Computed values

r2SCAN predicts that trigonal ScHf₃C₂S₂ (P3m1) has a unit cell volume of 119.7 Å³ and a number of atoms in the cell of 8.
r²SCAN+rVV10 gives YNiCuSi2 (I-4m2) a unit cell volume (10 atoms) of 150.4 Å³.